MgTiRuIr (space group F-43m) | PBEsol+DMFT | electronic heat capacity coefficient γ: 7.164 mJ/(mol K²)
orthorhombic Nb1 Ni2 (space group Immm, no. 71), +3.6% shear strain between [001] and [100] | PBEsol+DMFT | electronic heat capacity coefficient γ: 6.654 mJ/(mol K²)
trigonal Hf1 Nb1 Se2 Te2 (space group P-3m1, no. 164) | PBEsol+DMFT | electronic heat capacity coefficient γ: 8.838 mJ/(mol K²)
orthorhombic Ti1 W1 Zr1 (space group Imma, no. 74) | PBEsol+DMFT | electronic heat capacity coefficient γ: 9.159 mJ/(mol K²)
orthorhombic Nb1 Pd1 Si1 (space group Pnma, no. 62), +1% uniaxial strain along [100] | PBEsol+DMFT | electronic heat capacity coefficient γ: 4.524 mJ/(mol K²)
ZrNbC2 (space group P-6m2), at 5 GPa | PBEsol+DMFT | electronic heat capacity coefficient γ: 5.108 mJ/(mol K²)
orthorhombic Hf1 P4 Ti2 (space group Immm, no. 71) | PBEsol+DMFT | electronic heat capacity coefficient γ: 9.359 mJ/(mol K²)
cubic Ba2 Mg1 Mn1 O6 (space group Fm-3m, no. 225) | PBEsol+DMFT | electronic heat capacity coefficient γ: 38.12 mJ/(mol K²)